AcUZrS6 (space group P-31c, No. 163) / r²SCAN+rVV10 / formation enthalpy -1.87 eV atom⁻¹
FeNi9Cu2 (space group P4/mmm, No. 123) / DFT (LDA) / net spin moment 0.61 Bohr magnetons per atom
TaVTe4 (space group P2/m, No. 10) / r²SCAN+rVV10 / V spin moment magnitude (with SOC) 1.85 μ_B
Ca3LaP3 (space group P2_13, No. 198) / DFT-r2SCAN / maximum longitudinal piezoelectric stress coefficient 0.33 C m⁻² / maximum d_33 over all directions 6.1 pC/N / maximum piezoelectric strain constant in shear 10.5 pC/N / absolute value of the hydrostatic piezoelectric modulus d_h 0.0 pC/N / longitudinal g_max 28.0 mV m/N / highest electromechanical coupling constant K² (thickness mode) 0.5 %
CrZrSnO6 (space group P4_2nm, No. 102) / r²SCAN+U / square root of the c-axis mean-square displacement (MSD) of O at 298 K 0.070 Å / O RMS displacement ⊥ c at 298 K 0.078 Å
Pb3Co on amorphous Al2O3 / DFT-r2SCAN (remark: a learned potential made the glass) / metal work function after separation from the dielectric 3.876 eV / work of adhesion W_ad for rigid separation 0.266 J/m²
Ag2Au2Ga (space group Cmcm) / DFT-r2SCAN / imaginary part of the interband dielectric function at 0.5 eV 92 / imaginary part of the interband dielectric function at 0.75 eV 56 / imaginary part of the interband dielectric function at 1 eV 40 / imaginary part of the interband dielectric function at 1.25 eV 24 / imaginary part of the interband dielectric function at 1.5 eV 18 / imaginary part of the interband dielectric function at 2 eV 10
K2(HF)4(HF2)F (space group P2_1/c, No. 14) / DFT-r2SCAN / single-axis rms displacement u_rms (K, 298 K) 0.162 Å / single-axis rms displacement u_rms (H, 298 K) 0.196 Å / single-axis rms displacement u_rms (F, 298 K) 0.188 Å
Ge3AsP2 (space group C2/m) / GW (G₀W₀@r²SCAN) / calculated minimum vertical gap between the valence and conduction bands 1.40 eV / quasiparticle weight at the valence band maximum 0.77 / spectral weight of the quasiparticle peak at the CBM 0.78 / calculated E_g^SOC 1.22 eV / calculated direct gap E_g,dir with spin-orbit coupling included 1.39 eV
TbRhZn (space group Pnma) / DFT-r2SCAN / CIELAB lightness L* 79 / CIE 1976 a* coordinate 0.00 / color parameter b* 1 / C* 1
Y2NiPd3Ga4 (space group P-4m2, No. 115) / DFT-r2SCAN / electronic DOS at the Fermi energy 0.61 per eV per atom
CaRuO4F (space group C2/m) / DFT-r2SCAN / energy separation to the next valence band of the same spin 1.88 eV
double perovskite Cs2AgAsCl6 (space group Fm-3m, No. 225) / r²SCAN+rVV10 / ρ 3.97 g/cc / decomposition energy ΔE_d (compound minus competing phases) -5 meV/atom / cohesive energy E_c 3.07 eV atom⁻¹
TlPuSe2 (space group P6_3/mmc, No. 194) / r²SCAN+rVV10 / average electron effective mass 8.40 m0
Ga2BP3 (space group Imm2, No. 44) / DFT-PBEsol / average electron effective mass 0.33 m0
Fe4Pt (space group I4/m) / DFT-r2SCAN / volume per atom 12.6 Å3/atom
CaF2(311) slab (space group Fm-3m, No. 225), 9.8 Å thick film / SG4 (remark: doubtful: it includes the strain energy of another functional's geometry) / surface formation energy 0.87 J/m²; vs experimental value: CaF2 (fluorite, Fm-3m): surface energy 0.45 J/m² (controlled cleavage)
H6Si2O (space group P2_12_12_1, No. 19) / r²SCAN+rVV10 shifted to the HSE06 gap / static refractive index n(0) 1.58 / optical permittivity ε_opt 2.49 / RI at 589 nm 1.60 / optical birefringence (λ → ∞) 0.010 / birefringence at a wavelength of 589 nm 0.010 / Abbe's number 45
CsRbK2Ca4P4 (space group I4mm, No. 107) / DFT-PBEsol / average electron effective mass 0.28 m0
Lu2V2O7 (space group P1, No. 1) / DFT-HSE06 / optical permittivity ε_opt 4.52 / optical index n 2.13 / n_max − n_min 0.480 / reflectivity below the band gap 0.130 / electronic polarisability 19.7 Å³ per formula unit
YCuOSe (space group P4/nmm, No. 129), hydrogen interstitial / DFT-HSE06 / (+1/-1) transition level above the valence band 1.13 eV / (+1/-1) transition level below the conduction band 1.30 eV
La2Ir4Ge3Sb (space group P-4m2, No. 115) / DFT-r2SCAN / ρλ product along the least favorable axis 120 ×10⁻¹⁶ Ω m²
YCuAl5 (space group P4/mmm) / HSEsol / wavenumber of the lowest-lying optical phonon at the Brillouin zone centre (negative if imaginary) 141.4 cm-1
TaPtGa (space group P63/mmc) / DFT-r2SCAN / bare conduction-electron plasma energy E_p 5.46 eV / lowest unscreened intraband plasma energy over electric-field directions 3.96 eV / lowest plasmon energy ħω_pl 18.24 eV / negative of the ratio of the real to the imaginary part of the permittivity at 633 nm 0.07 / opaque-surface solar absorptance α_sol 41 % / visible light transmittance of a 10 nm film 27 %